We ran r²SCAN+U+rVV10 on thallium tin vanadium bromide (TlSnVBr₆) (P312) and found that its distance between the nearest vanadium and bromine atoms is 2.61 angstrom, its distance between the nearest tin and bromine atoms is 2.81 angstrom and its distance between the nearest thallium and bromine atoms is 3.24 angstrom.
We ran r²SCAN+U on TiV7O12 (P1) and found that its distance between the nearest titanium and oxygen atoms is 1.89 angstrom and its distance between the nearest vanadium and oxygen atoms is 1.94 angstrom.
When the Ca-Au-Al compound CaAu₈Al₂ (C2/m) is calculated with DFT (r2SCAN), the distance between the nearest gold and aluminum atoms is 2.64 angstrom and the distance between the nearest calcium and gold atoms is 3.09 angstrom.
We ran DFT (r2SCAN) on praseodymium oxide (PrO) (Fm3̄m) and found that its distance between the nearest praseodymium and oxygen atoms is 2.54 angstrom.
We ran r²SCAN+rVV10 on Tl₂SiTe₃ (P1̄) and found that its distance between the nearest silicon and tellurium atoms is 2.47 angstrom and its distance between the nearest thallium and tellurium atoms is 3.23 angstrom.
When CsTl2CuCl5 (I422) is calculated with r²SCAN+U+rVV10, the distance between the nearest copper and chlorine atoms is 2.25 angstrom, the distance between the nearest thallium and chlorine atoms is 3.13 angstrom and the distance between the nearest cesium and chlorine atoms is 3.46 angstrom.
We ran r²SCAN+rVV10 on BaLa4S5 (C2/m) and found that its distance between the nearest lanthanum and sulfur atoms is 2.92 angstrom and its distance between the nearest barium and sulfur atoms is 3.06 angstrom.
When C₁₀H₉ClN₂O₄ (P2₁) is calculated with r²SCAN+rVV10, the distance between the nearest hydrogen and nitrogen atoms is 1.01 angstrom, the distance between the nearest carbon and hydrogen atoms is 1.08 angstrom, the distance between the nearest carbon and oxygen atoms is 1.21 angstrom, the distance between the nearest oxygen and nitrogen atoms is 1.22 angstrom, the dNN(C–C) is 1.38 angstrom and the distance between the nearest carbon and chlorine atoms is 1.81 angstrom.
We ran DFT (r2SCAN) on NbFe2B2 (I4/mmm) and found that its dNN(B–B) is 1.75 angstrom, its distance between the nearest iron and boron atoms is 2.18 angstrom and its distance between the nearest niobium and boron atoms is 2.49 angstrom.
We ran DFT (r2SCAN) on yttrium copper sulfide (Y₅CuS₄) (C2/m) and found that its distance between the nearest yttrium and copper atoms is 2.74 angstrom and its distance between the nearest yttrium and sulfur atoms is 2.76 angstrom.
When the Ti-Pd-Al compound Ti₄PdAl₅ (P4/mmm) is calculated with DFT (r2SCAN), the distance between the nearest palladium and aluminum atoms is 2.64 angstrom, the distance between the nearest titanium and aluminum atoms is 2.81 angstrom and the dNN(Al–Al) is 2.85 angstrom.
We ran DFT (r2SCAN) on calcium nickel palladium germanide (Ca₂NiPd₃Ge₄) (P4̄m2) and found that its distance between the nearest nickel and germanium atoms is 2.44 angstrom, its distance between the nearest palladium and germanium atoms is 2.44 angstrom and its distance between the nearest calcium and palladium atoms is 3.21 angstrom.
We ran DFT (r2SCAN) on dysprosium copper antimonide (DyCuSb₂) (P4/nmm) and found that its distance between the nearest copper and antimony atoms is 2.65 angstrom, its dNN(Sb–Sb) is 3.01 angstrom and its distance between the nearest dysprosium and antimony atoms is 3.15 angstrom.
When strontium lanthanum oxide (SrLa₂O₄) (Fd3̄m) is calculated with DFT (r2SCAN), the distance between the nearest lanthanum and oxygen atoms is 2.44 angstrom and the distance between the nearest strontium and oxygen atoms is 2.48 angstrom.
When Ba2MgZn4Si3 (P-4m2) is calculated with DFT (r2SCAN), the distance between the nearest zinc and silicon atoms is 2.56 angstrom, the distance between the nearest magnesium and zinc atoms is 2.70 angstrom and the distance between the nearest barium and silicon atoms is 3.35 angstrom.
We ran DFT (r2SCAN) on the La-Sn compound La₃Sn₂ (P4/mbm) and found that its dNN(Sn–Sn) is 3.00 angstrom and its distance between the nearest lanthanum and tin atoms is 3.37 angstrom.
We ran r²SCAN+rVV10 on Ta₄MoOSe₉ (R3m) and found that its distance between the nearest tantalum and oxygen atoms is 2.16 angstrom, its distance between the nearest molybdenum and selenium atoms is 2.54 angstrom and its distance between the nearest tantalum and selenium atoms is 2.57 angstrom.
When the Sr-Cu-Zn-Ga compound SrCuZnGa₂ (I4̄m2) is calculated with DFT (r2SCAN), the distance between the nearest copper and gallium atoms is 2.52 angstrom, the distance between the nearest zinc and gallium atoms is 2.52 angstrom and the distance between the nearest strontium and gallium atoms is 3.34 angstrom.
We ran r²SCAN+rVV10 on Rb3NaPa2Te6 (C2/m) and found that its distance between the nearest protactinium and tellurium atoms is 3.10 angstrom, its distance between the nearest sodium and tellurium atoms is 3.26 angstrom and its distance between the nearest rubidium and tellurium atoms is 3.55 angstrom.
When Ra2YbWO6 (Fm-3m) is calculated with r²SCAN+U, the distance between the nearest tungsten and oxygen atoms is 1.96 angstrom, the distance between the nearest ytterbium and oxygen atoms is 2.28 angstrom and the distance between the nearest radium and oxygen atoms is 3.00 angstrom.
We ran r²SCAN+U on cesium sodium molybdenum fluoride (Cs₂NaMoF₆) (Fm3̄m) and found that its distance between the nearest molybdenum and fluorine atoms is 2.08 angstrom, its distance between the nearest sodium and fluorine atoms is 2.35 angstrom and its distance between the nearest cesium and fluorine atoms is 3.13 angstrom.
When nickel platinum boride (Ni₂Pt₆B) (Fm3̄m) is calculated with DFT (r2SCAN), the distance between the nearest platinum and boron atoms is 2.06 angstrom and the distance between the nearest nickel and platinum atoms is 2.82 angstrom.
When thallium cadmium indium chloride (TlCd₂InCl₆) (C2/c) is calculated with r²SCAN+rVV10, the distance between the nearest cadmium and chlorine atoms is 2.48 angstrom, the distance between the nearest indium and chlorine atoms is 3.05 angstrom and the distance between the nearest thallium and chlorine atoms is 3.18 angstrom.
We ran DFT (r2SCAN) on the Y-Sc-Rh compound YScRh (Pnma) and found that its distance between the nearest scandium and rhodium atoms is 2.64 angstrom and its distance between the nearest yttrium and rhodium atoms is 2.93 angstrom.